Simulation summary

With r²SCAN+U, we obtain for Ba2V(BO3)2 (C2/m) (at 300 K) a wavenumber below which vibrational modes carry 50% of the heat current of 58 cm-1 and a wavenumber below which vibrational modes carry 90% of the heat current of 216 cm-1.
With r²SCAN+U, we obtain for ZnNiPt2O6 (Cmmm) (at 300 K) a wavenumber below which vibrational modes carry 50% of the heat current of 61 cm-1 and a wavenumber below which vibrational modes carry 90% of the heat current of 196 cm-1.
Calculations on Sr3CoScO6 (R-3c) (at 300 K) with r²SCAN+U yield a wavenumber below which vibrational modes carry 50% of the heat current of 93 cm-1 and a wavenumber below which vibrational modes carry 90% of the heat current of 321 cm-1.
Calculations on Zn2MnAl3S8 (R-3m) (at 300 K) with DFT (r2SCAN) yield a wavenumber below which vibrational modes carry 50% of the heat current of 59 cm-1 and a wavenumber below which vibrational modes carry 90% of the heat current of 169 cm-1.
Calculations on BaP3 (C2/m, no. 12) (calculated at 300 K) with r²SCAN+rVV10 yield a wavenumber below which vibrational modes carry 50% of the heat current of 41 cm-1 and a wavenumber below which vibrational modes carry 90% of the heat current of 95 cm-1.
Calculations on μ-Nb6Co7 (R-3m) (at 600 K) with DFT (r2SCAN) yield a wavenumber below which vibrational modes carry 50% of the heat current of 76 cm-1 and a wavenumber below which vibrational modes carry 90% of the heat current of 191 cm-1.
Calculations on Zr3Ni4Bi4 (I-42m) (at 600 K) with DFT (r2SCAN) yield a wavenumber below which vibrational modes carry 50% of the heat current of 40 cm-1 and a wavenumber below which vibrational modes carry 90% of the heat current of 101 cm-1.
Calculations on GaFeF6 (R-3, no. 148) (calculated at 300 K) with r²SCAN+U yield a wavenumber below which vibrational modes carry 50% of the heat current of 79 cm-1 and a wavenumber below which vibrational modes carry 90% of the heat current of 232 cm-1.